Simulation summary

- LaYAg in #107: r2SCAN meta-GGA unscreened plasma energy of free electrons 3.61 eV, least unscreened plasma energy over polarisations 2.41 eV, lowest plasmon 10.87 eV, plasmonic quality −ε1/ε2 at 633 nm 0.35, sunlight absorbed by an opaque piece 41 %, daylight through a 10 nm film 28 %
- CaYCuTeSe₂ in #63, Zr_Y: r2SCAN+rVV10 with HSE06 band edges (remark: further charges may be stable) transition level above valence band (+1/0) 0.96 eV, transition level below conduction band (+1/0) 0.51 eV
- TiVC₂ in #166: DFT (PBEsol) net magnetic moment 0.00 μB per atom
- LiCNS in #160: DFT (PBEsol) formation energy -0.34 eV per atom
- cubic boron nitride (110)/titanium dioxide (110) [P4₂/mnm] heterojunction: r2SCAN+rVV10 with HSE06 band edges valence offset (film less substrate) 0.810 eV, conduction offset (film less substrate) 3.23 eV
- Ra₂CrNbO₆ in #225: r2SCAN+U sizes of spin moments (with spin-orbit coupling, Cr) 2.47 μB
- HfCo₄Ir in #216: r2SCAN meta-GGA interband ε2 (3 eV) 22, interband ε2 (5 eV) 7.5
- TiCo₃B₂ in #191: r2SCAN meta-GGA interband ε2 (0.5 eV) 72, interband ε2 (0.75 eV) 46, interband ε2 (1 eV) 29, interband ε2 (1.25 eV) 32, interband ε2 (1.5 eV) 33, interband ε2 (2 eV) 22
- anatase titanium dioxide, silicon–vacancy pair moving on the titanium sublattice, q = -4: HSE06 hybrid DFT migration barrier (along [1 0 0]) 2.36 eV, top of the highest hop in which the guest moves 1.30 eV
- RbAs₂F₇ in #1: HSE06 hybrid DFT calculated band gap 6.47 eV
- NbO2 in P21/c, at 600 K: r2SCAN meta-GGA lattice thermal conductivity (a) 4.5 W/(m K), lattice thermal conductivity (b) 4.1 W/(m K), lattice thermal conductivity (c) 4.5 W/(m K)
- Li4Yb(BO3)2 in Pnnm: r2SCAN meta-GGA interband ε2 (0.5 eV) 0.40, interband ε2 (0.75 eV) 0.37, interband ε2 (1 eV) 0.51, interband ε2 (1.25 eV) 1.1, interband ε2 (1.5 eV) 0.66, interband ε2 (2 eV) 1.1
- BaSrSbI in #160: HISS lowest optical phonon at the zone centre (negative if imaginary) 48.67 cm⁻¹
- ScWN₃ in #11, at 300 K: r2SCAN meta-GGA lattice thermal conductivity 16 W/(m K), isotopically pure lattice thermal conductivity 16 W/(m K), lattice thermal conductivity in 100 nm grains 8.1 W/(m K), lattice thermal diffusivity 7.3 mm²/s, isochoric heat capacity 2.14 MJ/(m³ K), heat capacity weighted anharmonic linewidth percent of frequency 1.4
- spinel CdCr2S4 in Fd-3m: r2SCAN meta-GGA Curie temperature 129 K, mean field temperature 242 K, Curie Weiss temperature 242 K, magnon bandwidth 65 meV, spin wave stiffness 45 meV Å², exchange stiffness 0.80 pJ/m [observed: Curie temperature = 84 K, Curie-Weiss temperature = 152 K (spinel)]
- MnCrNbO6 in P42nm: HSE06 hybrid DFT calculated band gap 2.46 eV